Simulation summary

Compound	Symmetry	Functional	Result
Ti5In2Bi intermetallic	I4/mmm	r2SCAN	unit cell volume 303.4 Å³; number of atoms in the cell 16
MnSb2Se5	P1	r²SCAN+rVV10	unit cell volume (Z = 8) 1643 Å³
cadmium sulfide CdS	P3m1	r2SCAN	unit cell volume (Z = 10) 509.2 Å³
TiSiC2	Cm	PET-OMat-S (machine-learned potential)	unit cell volume 666.2 Å³; number of formula units Z 14
ScMnCuPt intermetallic	F-43m	HSE06	unit cell volume 260.3 Å³; number of atoms in the cell 16; volume per atom 16.27 Å³
CeTe	Fm-3m	CHGNet 0.3.0 (machine-learned potential)	unit cell volume (8 atoms) 257.2 Å³; volume per atom 32.15 Å³
hP16-WB3	-	r2SCAN	unit cell volume (Z = 4) 146.4 Å³
protactinium cobalt silicide Pa2Co3Si	P6_3/mmc	r2SCAN	unit cell volume 175.4 Å³; number of atoms in the cell 12